Q: What does r²SCAN+U give for Cs4Fe3F10 (Cmce)?
A: The largest local spin moment inside an integration sphere is 3.46 μB, the average spin splitting in the highest 1 eV of occupied states is 0.000 eV, the splitting between spin-up and spin-down bands averaged over the bottom 1 eV of empty states is 0.00 eV and the energy of the lowest competing magnetic order relative to the lowest altermagnetic order is 0.0 meV per magnetic atom.

Task: estimate the r2SCAN meta-GGA result for BaSb(PO4)2 (P-3).
Answer: largest local spin moment inside an integration sphere 0.19 μB

Q: What does r2SCAN meta-GGA give for ZrTi2Ta (P4/mmm)?
A: The largest local spin moment inside an integration sphere is 1.14 μB.

Q: What does r²SCAN+U give for ScPuO5 (C2/c)?
A: The largest local spin moment inside an integration sphere is 1.09 μB and the energy of the lowest competing magnetic order relative to the lowest altermagnetic order is -1.1 meV per magnetic atom.

Task: estimate the r2SCAN meta-GGA result for MnIr3Ga2 (Cmmm).
Answer: largest local spin moment inside an integration sphere 3.89 μB

Q: What does r2SCAN meta-GGA give for Y3Mg2CrS8 (R-3m)?
A: The largest local spin moment inside an integration sphere is 2.86 μB.

Task: estimate the r²SCAN+U result for ZnMn2O4 (I41/amd).
Answer: largest local spin moment inside an integration sphere 3.33 μB, average spin splitting in the highest 1 eV of occupied states 0.073 eV and splitting between spin-up and spin-down bands averaged over the bottom 1 eV of empty states 0.019 eV

Q: What does r2SCAN meta-GGA give for V4RuIr3 (Pmc21)?
A: The largest local spin moment inside an integration sphere is 0.75 μB and the energy of the lowest competing magnetic order relative to the lowest altermagnetic order is -3.4 meV per magnetic atom.

Q: What does r2SCAN meta-GGA give for ScCr6P4 (P-6m2)?
A: The largest local spin moment inside an integration sphere is 2.79 μB.

Q: What does r²SCAN+U give for Pb2CeMnO6 (C2/m)?
A: The largest local spin moment inside an integration sphere is 2.62 μB.

Task: estimate the r²SCAN+rVV10 result for RbMgPuSe3 (Cmcm).
Answer: largest local spin moment inside an integration sphere 4.82 μB and energy of the lowest competing magnetic order relative to the lowest altermagnetic order -3.1 meV per magnetic atom

Task: estimate the r²SCAN+rVV10 result for AgMn(IO3)4 (P-1).
Answer: largest local spin moment inside an integration sphere 3.25 μB

Task: estimate the r2SCAN meta-GGA result for FeRh5Ir2 (I4/mmm).
Answer: largest local spin moment inside an integration sphere 3.39 μB

Task: estimate the r2SCAN meta-GGA result for CuCd2F8 (C2/m).
Answer: largest local spin moment inside an integration sphere 0.64 μB

Task: estimate the r2SCAN meta-GGA result for Sc6CrRu5 (Cmmm).
Answer: largest local spin moment inside an integration sphere 3.64 μB

Task: estimate the r²SCAN+rVV10 result for CsRb3Np2S6 (C2/m).
Answer: largest local spin moment inside an integration sphere 2.87 μB